DFT (r2SCAN) gives Ca2MgZn4Al3 in P-4m2, #115 a reflectance at 450 nm of 55 %, a reflectance at 550 nm of 58 %, a reflectance at 633 nm of 54 % and a reflectance at 650 nm of 55 %. BEEF-vdW gives ZrAu2 in Cmmm, #65 a volume per atom of 19.3 A^3/atom. evGW0@r2SCAN gives AlIn2Se3 in P1, #1 (+3.6% strain applied along the [010] axis) a computed smallest direct gap of 1.858 eV. hybrid DFT (HSE06) gives CaIrF6 in R-3 a computed min. direct gap of 2.18 eV. DFT (r2SCAN) predicts that Li3TbBi2 in P-3m1 has a Vzz(Bi) of 1.99 ×10²¹ V/m², a η of the EFG at Bi of 0.00, an absolute value of the nuclear quadrupole coupling constant of bismuth of 20.3 MHz and a frequency of the uppermost Bi NQR line of 3.38 MHz. PBEsol+SOC predicts that MnGaSn in I4mm, #107 has a magnetic moment per atom of 0.00 Bohr magnetons per atom. DFT (r2SCAN) predicts that a (100)-oriented surface of Ba3Nb16O23 in Cmmm, #65 (terminated by Nb7O8 over Nb7O8 and, on the other side, terminated by Ba3Nb2O7 over Nb7O8) has a mean specific surface energy of 1.26 J/m2 and a tensile surface stress averaged over both faces and all in-plane directions of 2.6 N/m. DFT (r2SCAN) gives ZrGeC2 in P3m1, #156 (remark: doubtful) a hole effective mass mh* harmonically averaged over directions of 0.934 m0.